DFT results

Crystal  Space group  System  Method  Remark  Result
CaAs2O6  No. 162  point defect Li_{Ca}  r2SCAN with HSE06 band edges  -  unpaired electrons (charge +3) 2
CuZn2AlS4  I-42m  S vacancy  r2SCAN with HSE06 band edges  -  unpaired electrons (charge +2) 0.00; unpaired electrons (charge 0) 0.00; unpaired electrons (charge -1) 1; unpaired electrons (charge -2) 0.00
B-type dysprosium oxide  -  point defect O_{i}  r2SCAN with HSE06 band edges  further charges may be stable  unpaired electrons (charge +1) 1; unpaired electrons (charge 0) 0.00; unpaired electrons (charge -2) 0.00
CuSrSbOSe2  No. 11  point defect Te_{Sb}  r2SCAN with HSE06 band edges  -  unpaired electrons (charge +1) 0.00; unpaired electrons (charge 0) 1; unpaired electrons (charge -1) 0.00; unpaired electrons (charge -3) 0.00
CsAgO  I4/mmm  F on O's site  r2SCAN+rVV10 with HSE06 band edges  -  unpaired electrons (charge +1) 0.00; unpaired electrons (charge 0) 1; unpaired electrons (charge -1) 0.00
HfTiO4  P-1  Ti vacancy  r2SCAN with HSE06 band edges  -  unpaired electrons (charge +1) 1; unpaired electrons (charge -1) 1; unpaired electrons (charge -2) 0.00; unpaired electrons (charge -4) 0.00
pyrite-type GeN2  -  point defect O_{N}  r2SCAN with HSE06 band edges  -  unpaired electrons (charge +1) 0.00; unpaired electrons (charge 0) 1; unpaired electrons (charge -1) 0.00
vanadium pentoxide  No. 9  point defect O_{i}  r2SCAN with HSE06 band edges  further charges may be stable  unpaired electrons (charge +3) 1; unpaired electrons (charge +2) 2; unpaired electrons (charge 0) 0.00; unpaired electrons (charge -2) 0.00
chalcopyrite SnMgP2  -  point defect P_{i}  r2SCAN with HSE06 band edges  further charges may be stable  unpaired electrons (charge +3) 0.00; unpaired electrons (charge +1) 0.00; unpaired electrons (charge 0) 1; unpaired electrons (charge -1) 0.00
CdCu2SiS4  No. 31  point defect Cu_{Si}  r2SCAN with HSE06 band edges  -  unpaired electrons (charge 0) 1; unpaired electrons (charge -1) 2; unpaired electrons (charge -2) 1
ZnMg3O4  No. 65  point defect Mg_{i}  r2SCAN with HSE06 band edges  further charges may be stable  unpaired electrons (charge +2) 0.00; unpaired electrons (charge +1) 1
Ga2ZnGeN4  No. 121  point defect V_{N}  r2SCAN with HSE06 band edges  -  unpaired electrons (charge +3) 0.00; unpaired electrons (charge +2) 1; unpaired electrons (charge +1) 0.00; unpaired electrons (charge 0) 1; unpaired electrons (charge -1) 0.00
PtLa2BaO5  No. 127  point defect Y_{Ba}  r2SCAN with HSE06 band edges  -  unpaired electrons (charge +1) 0.00; unpaired electrons (charge 0) 1; unpaired electrons (charge -1) 0.00
Al3YN4  No. 8  point defect V_{N}, 2a (0.57, 0, 0.27)  r2SCAN with HSE06 band edges  further charges may be stable  unpaired electrons (charge +3) 0.00; unpaired electrons (charge +2) 1; unpaired electrons (charge +1) 0.00; unpaired electrons (charge 0) 1; unpaired electrons (charge -1) 0.00
Ca2AgBiS4  Fmm2  Ag on Ca's site  r2SCAN with HSE06 band edges  further charges may be stable  unpaired electrons (charge 0) 1; unpaired electrons (charge -1) 0.00
InCuSiS4  No. 82  point defect In_{Si}  r2SCAN with HSE06 band edges  further charges may be stable  unpaired electrons (charge 0) 1; unpaired electrons (charge -1) 0.00
lithium orthogermanate  No. 63  point defect V_{O}, Wyckoff position 8f (0, 0.2, 0.51)  r2SCAN with HSE06 band edges  further charges may be stable  unpaired electrons (charge +2) 0.00; unpaired electrons (charge +1) 1; unpaired electrons (charge 0) 0.00
orthorhombic barium carbonate  No. 62  point defect K_{Ba}  r2SCAN with HSE06 band edges  further charges may be stable  unpaired electrons (charge 0) 1; unpaired electrons (charge -1) 0.00
GaMg2AgS4  No. 121  point defect Al_{Mg}  r2SCAN with HSE06 band edges  further charges may be stable  unpaired electrons (charge +1) 0.00; unpaired electrons (charge 0) 1
Al4Ba3O9  No. 2  point defect Cl_{O}, 2i site at (0.04, 0.79, 0.37)  r2SCAN with HSE06 band edges  further charges may be stable  unpaired electrons (charge +1) 0.00; unpaired electrons (charge 0) 1
zircon-type lutetium orthovanadate  No. 141  point defect v_{Lu}  r2SCAN with HSE06 band edges  further charges may be stable  unpaired electrons (charge +3) 0.00; unpaired electrons (charge +2) 1; unpaired electrons (charge +1) 0.00; unpaired electrons (charge -1) 0.00; unpaired electrons (charge -2) 1; unpaired electrons (charge -3) 0.00
Zr3GeO8  No. 121  point defect V_{Zr}, 4d site at (0, 0.5, 0.25)  r2SCAN with HSE06 band edges  -  unpaired electrons (charge -4) 0.00
platinum tetrafluoride  No. 43  point defect S_{F}, site 16b, x/a = 0.12, y/b = 0.09, z/c = 0.26  r2SCAN with HSE06 band edges  -  unpaired electrons (charge +1) 0.00; unpaired electrons (charge 0) 1
3R-CuLaO2  -  point defect V_{Cu}  r2SCAN with HSE06 band edges  further charges may be stable  unpaired electrons (charge 0) 1; unpaired electrons (charge -1) 0.00